Simulation summary

Q: What does r2SCAN give for tetragonal MnGeP₂ (space group I4̄2d, #122)?
A: The cell volume (Z = 4) is 330.2 Å³ and the volume per atom is 20.64 Å³.

Task: estimate the r2SCAN result for orthorhombic AgCrSnSe₄ (space group Imma, #74).
Answer: unit cell volume (Z = 4) 668.6 Å³ and volume per atom 23.88 Å³

Q: What does MACE-MPA-0 (machine-learned potential) give for orthorhombic BaPbSn₂O₆ (space group Amm2, #38)?
A: The unit cell volume (Z = 2) is 290.1 Å³.

Task: estimate the PET-MAD-S 1.6 (machine-learned potential) result for cubic WNb (space group Pm3̄m, #221).
Answer: volume of the unit cell 34.07 Å³ and number of atoms in the cell 2

Task: estimate the PET-OMat-S (machine-learned potential) result for tetragonal In₂Al₃As₄Bi (space group I4̄m2, #119).
Answer: unit cell volume 553.8 Å³ and number of atoms in the cell 20

Task: estimate the PBE result for orthorhombic BaCuO₂ (space group Cmcm, #63).
Answer: conventional cell volume (16 atoms) 279.6 Å³ and volume per atom 17.48 Å³

Task: estimate the BEEF-vdW result for trigonal Ge₂S₃Te (space group P3m1, #156).
Answer: unit-cell volume 142.6 Å³ and number of formula units Z 1

Task: estimate the LDA result for hexagonal Hf₄SnC₂As (space group P6̄m2, #187).
Answer: unit cell volume (Z = 1) 127.3 Å³

Q: What does r²SCAN+D4 give for Ti2Te (space group P4/nmm)?
A: The volume of the unit cell (6 atoms) is 130.0 Å³ and the volume per atom is 21.66 Å³.

Task: estimate the r2SCAN result for orthorhombic Pa₂CuAu₃ (space group Imm2, #44).
Answer: cell volume (12 atoms) 240.7 Å³

Q: What does SevenNet-l3i5 (machine-learned potential) give for tetragonal InVSi₂S₂ (space group P4mm, #99) (remark: doubtful: it relaxed to a cell whose proportions differ from the given one's by over 8%)?
A: The unit cell volume is 99.21 Å³ and the number of atoms in the cell is 6.

Task: estimate the optB86b-vdW result for baddeleyite-type TaNO.
Answer: unit cell volume (Z = 4) 129.1 Å³

Task: estimate the HSE06 result for Ti4Fe3RuAl8 (space group P-43m).
Answer: cell volume 213.9 Å³, number of atoms in the cell 16 and volume per atom 13.37 Å³

Q: What does MACE-MPA-0 (machine-learned potential) give for rhombohedral Pb₇Se₆Te (space group R3m, #160)?
A: The volume of the conventional unit cell (hexagonal axes, 42 atoms) is 1687 Å³.

Q: What does PBEsol give for tetragonal MgPd₄Ag₄ (space group I4/mmm, #139)?
A: The unit-cell volume (18 atoms) is 280.4 Å³.

Task: estimate the PBEsol result for tetragonal Ti₂IrPtNi₂Zn₂ (space group P4̄m2, #115).
Answer: cell volume V (Z = 1) 106.7 Å³ and volume per atom 13.34 Å³

Q: What does r²SCAN+rVV10 give for tetragonal Ti₄N₅ (space group I4/m, #87)?
A: The cell volume V (Z = 2) is 182.0 Å³.

Q: What does r2SCAN give for Mg3Cd3Bi4 (space group P-4m2)?
A: The cell volume V (10 atoms) is 321.1 Å³.

Q: What does LDA give for C15 ScIr2 (space group Fd-3m)?
A: The unit-cell volume is 385.0 Å³ and the number of atoms in the cell is 24.

Task: estimate the LDA result for cubic NaBaTiBiO₆ (space group F4̄3m, #216).
Answer: unit cell volume (40 atoms) 515.4 Å³

Q: What does r2SCAN give for hexagonal KTiW₃Si₈N₁₆ (space group P6₃/mmc, #194)?
A: The volume of the conventional unit cell (58 atoms) is 703.0 Å³.

Task: estimate the r2SCAN result for tetragonal GeGa₂S₄ (space group I4̄m2, #119).
Answer: unit cell volume (14 atoms) 263.1 Å³

Q: What does r²SCAN+D3(BJ) give for triclinic C₄₂F₂₈ (space group P1̄, #2)?
A: The unit-cell volume (Z = 1) is 844.9 Å³ and the volume per atom is 12.07 Å³.

Q: What does LDA give for VNbO4 (space group Cmmm)?
A: The conventional cell volume (12 atoms) is 126.2 Å³ and the volume per atom is 10.52 Å³.